DFT results

With r²SCAN, we obtain for tetragonal MnOs4TaTi2 [I4/mmm] a unit-cell volume (Z = 2) of 235.8 Å³. With HISS, we obtain for monoclinic AlCa4Ni4 [C2/m] a cell volume V of 371.4 Å³ and a number of atoms in the cell of 18. Calculations on vacancy-ordered double perovskite Cs2I6Sn with GGA-PBE yield a conventional cell volume of 1749 Å³ and a number of atoms in the cell of 36. With GGA-PBEsol, we obtain for monoclinic MnTe5 [P2/m] a volume of the unit cell of 175.0 Å³, a number of formula units Z of 1 and a volume per atom of 29.17 Å³. With HSE, we obtain for monoclinic Cu2MgSe3SiTe [Cm] a volume of the conventional unit cell of 377.6 Å³, a number of atoms in the cell of 16 and a volume per atom of 23.60 Å³. With DFT-LDA, we obtain for cubic AlF6K2Na [Fm-3m] a cell volume V (Z = 4) of 493.2 Å³. Calculations on orthorhombic ordered In2.5Al0.5As2N [Pmm2] with optB88-vdW yield a cell volume V (12 atoms) of 280.7 Å³ and a volume per atom of 23.39 Å³. Calculations on monoclinic Cl4Nb [C2/m] with DFT-LDA yield a cell volume V of 425.2 Å³, a number of atoms in the cell of 20 and a volume per atom of 21.26 Å³. With r²SCAN, we obtain for La2ZnAs4 [I-4m2] a conventional cell volume (14 atoms) of 334.9 Å³. With PET-OMAD-S (machine-learned potential), we obtain for rocksalt BrK [Fm-3m] a volume of the conventional unit cell (8 atoms) of 280.9 Å³. Calculations on monoclinic ClO4WY [C2/m] with r²SCAN yield a volume of the conventional unit cell of 488.6 Å³ and a number of atoms in the cell of 28. With GGA-PBEsol, we obtain for rhombohedral BaCdO6Sn2 [R32] a unit cell volume (hexagonal axes, Z = 3) of 398.3 Å³ and a volume per atom of 13.28 Å³.